With DFT (r2SCAN), we obtain for Ca3TeSe2 (Fddd, orthorhombic) a ρ of 3.98 g/cc, an energy relative to competing phases of 22 meV per atom and an energy of cohesion of 4.43 eV per atom.
With HSE06+D3(BJ), we obtain for Zr3SSe5 (P3m1, trigonal) (+2% biaxial strain parallel to (0001), zero out-of-plane strain) a theoretical band-gap energy of 0.83 eV.
With DFT-PBEsol, we obtain for ordered Mg0.6Hg0.4O (Immm, orthorhombic) a formation energy per atom of -1.72 eV per atom.
Calculations on ordered Ge0.8Si0.2C (Cm, monoclinic) (uniaxially strained by +1.5% along [010]) with DFT (r2SCAN) yield a V/N of 11.9 Å^3/atom.